DFT results

crystal; symmetry; functional; result
bixbyite indium sesquioxide; -; DFT (r2SCAN); "conventional cell volume 1048 Å³; number of atoms in the cell 80; volume per atom 13.10 Å³"
IrAsTe; Pmn2_1; optB86b-vdW; conventional cell volume (Z = 2) 125.4 Å³
AuMgF5; P-1; DFT (r2SCAN); "conventional cell volume 94.32 Å³; number of formula units Z 1; volume per atom 13.47 Å³"
CuNi; P-6m2; MACE-MPA-0 (machine-learned potential); conventional cell volume (2 atoms) 22.74 Å³